First-principles data

Within r²SCAN+rVV10 shifted to the HSE06 gap, C₁₅H₁₅F₃O (#4) is found to have a refractive index at long wavelengths of 1.66, an electronic permittivity of 2.76, a refractive index at 589 nm of 1.69, a birefringence at long wavelengths of 0.186, a birefringence at 589 nm of 0.207 and a Abbe number of 30.

Within r²SCAN+rVV10, KCd4P3 (R-3m) is found to have a shear modulus of 26 GPa and a Young's modulus of 66 GPa.

amorphous Fe62B26Mo12 was studied in DFT-r2SCAN (remark: a learned potential made the glass), where its density equals 7.62 g/cm³.

Within r²SCAN + spin-orbit coupling, InSbSe3 (Cmc21) (remark: The undoped crystal's own electrons and holes change the coefficient by 10 μV/K or more up to 10¹⁸ per cm³ at 600 K and up to 10¹⁹ at 900 K, and the second set's often at heavier doping and lower temperature too. Those values, of which some even have their sign reversed, hang on the gap, and on giving electrons and holes the same relaxation time. r2SCAN usually makes a gap too narrow. HSE06 gives these bands a gap of 0.58 eV) is found to have a undoped Seebeck coefficient (c, 600 K) of -10 μV/K and a undoped Seebeck coefficient (c, 900 K) of -34 μV/K.

Fe₁₄NiRh (#65) was studied in r²SCAN + spin-orbit coupling, where its spin magnetisation equals 2.42 T.

Within HSE06+D3(BJ), C₈H₂₀Cl₄Se₂Sn (#14) (pressure: 2 GPa) is found to have a mean electron mass of 1.95 electron masses.

The point defect As_S in Ga₂TeS₄ (#87) (under the most favorable growth conditions for the defect) was studied in r²SCAN+rVV10 with HSE06 band edges, where its formation energy with Fermi level at valence band top (charge +1) equals 1.92 eV, its formation energy with Fermi level at valence band top (charge 0) equals 2.09 eV and its formation energy with Fermi level at valence band top (charge -1) equals 2.70 eV.

Within r²SCAN+rVV10, sodium diselenide (#194) is found to have a mean phonon frequency (Na) of 155 cm-1 and a mean phonon frequency (Se) of 113 cm-1.

Within r²SCAN on a learned potential's paths, Ba vacancy diffusion in barium yttrium oxide (#62) (ion charge: 2, path: the easiest) is found to have a migration barrier of 0.80 eV.

Within r²SCAN+rVV10, RbSr2SbCl8 (P2/m) is found to have a volume of 31.7 Å³ per atom.

The point defect Mg_Si in Ag₂MgSiTe₄ (#121) was studied in r²SCAN+rVV10 with HSE06 band edges, where its unpaired electrons (charge -1) equals 1 and its unpaired electrons (charge -2) equals 0.00.

KCrSnO4 (Pm) was studied in r²SCAN+U, where its energy above hull equals 19 meV/atom, its density equals 4.40 g/cm³ and its formation energy with spin-orbit coupling equals -2.089 eV/atom.

the (001) TmNiGe surface (#62) (outermost layer Tm, subsurface NiGe) was studied in DFT-r2SCAN, where its surface energy equals 1.95 J/m².

NaBVO4 (I-4) was studied in DFT-PBEsol (remark: without LO-TO splitting), where its top optical phonon equals 946 cm⁻¹.

Within AM05, Mn₃PdPt₂Ni₆ (#12) is found to have a density of states within about 0.4 eV of the Fermi level of 1.148 states/eV per atom, a spin polarisation near the Fermi level of 7.74 % and a largest spin moment on one atom of 3.382 μB.

Co₂Te (#63) was studied in r²SCAN+rVV10, where its log moment slope with log volume equals 0.29 and its hydrostatic bulk modulus equals 37.8 GPa.